r²SCAN gives TaSiC2 (P3m1) a density of states within about 0.4 eV of the Fermi level of 0.223 states/eV per atom.
Measurements on MnNi (L1_0, P4/mmm) find a band gap of 0 eV (a metal, no gap). PBEsol+DMFT at 600 K with a fixed double counting, paramagnetic predicts that B2 MnNi (Pm-3m) (double counting: fixed, kelvin: 600) has a paramagnet's gap by DMFT of 0.0 eV, a paramagnet's largest lasting local moment along one axis by DMFT of 3.6 μB and a largest instantaneous local moment along one axis by DMFT of 3.77 μB.
r2SCAN+rVV10 predicts that LiB2CN (Pmma) has a volume of 9 Å³ per atom.
r²SCAN predicts that Cu4Re3O13 (P-42m) has a formation energy of -1.3 eV per atom.